With r²SCAN, we obtain for TiVW2C4 in P-3m1 a density of 10.80 g/cm³, a cohesive energy of 7.38 eV/atom and a states at Fermi level of 0.29 per eV per atom.